First-principles data

1. yttrium indium oxide (YInO₃) (space group R3̄c): r²SCAN mass density 6.32 g/cm^3
2. lanthanum yttrium germanide (La₅YGe₄) (space group C2/m): r²SCAN mass density 6.23 g/cm^3, energy relative to competing phases 47 meV per atom, E_coh per atom 4.81 eV/atom, D(EF) 0.53 per eV per atom
3. CsFeSe₂O₈ (space group P3̄m1): HSE ε∞ 2.83, n 1.68, optical anisotropy Δn 0.083, below-bandgap Fresnel reflectance 0.065, electronic contribution to the polarizability 19.6 Å³ per formula unit
4. Ge₄TeSe₃ (space group Pmn2₁): r2SCAN+rVV10 and r2SCAN Tr(ε∞)/3 29.97
5. CoSb₃P₆O₂₄ (space group P1): r2SCAN+U valence band effective density of states Nv at room temperature 5.1e+20 cm^-3, splitting between the top valence band and the next same-spin band 0.05 eV, depth of the opposite-spin valence-band top below the VBM 0.10 eV
6. intermetallic Ba₈CaAu₄ (space group C2/m): r²SCAN μ_Ca 0.13 Bohr magnetons
7. intermetallic CaLaPd₅Sn₂ (space group P4/mmm): r²SCAN ε′(633 nm) 3.0, imaginary permittivity ε″ at 633 nm 19
8. Ga₆NP₅ (space group P3m1), neutral vacancy on the P sublattice (VP) (site 3 of 5), 48-site supercell: r²SCAN (remark: doubtful: the moment doesn't fit the electron count, so bands are partly filled on this k-mesh) total spin magnetic moment of the cell 0.778 Bohr magnetons, max. atomic spin moment ms 0.051 Bohr magnetons